Computed values

## trigonal Ir2Sn3 in P-3m1, no. 164
r²SCAN results
magnetic moment: 0.00 μB/atom

## Ba3Fe2CuO8 in Pmmm, on the lattice of Sr3Fe2CuO8
r²SCAN results
magnetic moment: 0.58 μB/atom

## tetragonal CaFe2Al3 in P4/mmm, no. 123, sheared by +3.38% between the [110] and [001] axes
HSE results
magnetic moment: 0.85 μB/atom

## cubic BaMg3Pd in Pm-3m, no. 221
r²SCAN results
magnetic moment: 0.10 μB/atom

## FeRh5 in Cmmm
r²SCAN results
magnetic moment: 0.00 μB/atom

## MnP2O7 in P-1
r2SCAN+U results
magnetic moment: 0.00 μB/atom

## monoclinic NaSrFe2Cl8 in C2/m, no. 12
r2SCAN+U+rVV10 results
magnetic moment: 0.75 μB/atom

## tetragonal Sc2MnPt9 in P4/mmm, no. 123
r²SCAN results
magnetic moment: 0.39 μB/atom

## hexagonal TbGa2 in P6/mmm, no. 191
GGA-PBEsol results
magnetic moment: 2.01 μB/atom

## monoclinic LaC2BrO6 in C2/c, no. 15
r2SCAN+rVV10 results
magnetic moment: 0.00 μB/atom

## TlBi2NpO8 in C2/m
r²SCAN results
magnetic moment: 0.00 μB/atom

## hexagonal TiBr2 (titanium dibromide) in P63mc, no. 186
r2SCAN+U+rVV10 results
magnetic moment: 0.00 μB/atom

## orthorhombic Co4Pd in Immm, no. 71
GAM results
magnetic moment: 1.55 μB/atom

## Nb5CrMn4 in P4/mmm
r²SCAN results
magnetic moment: 0.08 μB/atom

## monoclinic LiBa3TcO6 in C2/c, no. 15
r²SCAN results
magnetic moment: 0.18 μB/atom

## monoclinic FeTa3O6F6 in P21/c, no. 14
r2SCAN+U+rVV10 results
remark: the magnetic order is undecided
magnetic moment: 0.00 μB/atom